{"compound": "CaO2", "space_group": "C2/c", "system": "F on O's site", "method": "r2SCAN with HSE06 band edges", "trap level Et − Ev (+/0) [eV]": 1.09, "trap depth Ec − Et (+/0) [eV]": 4.21, "trap level Et − Ev (0/−) [eV]": 1.84, "trap depth Ec − Et (0/−) [eV]": 3.46}
{"compound": "triclinic CH2N6O2", "space_group": "P-1", "method": "r2SCAN+rVV10", "bulk modulus B [GPa]": 16}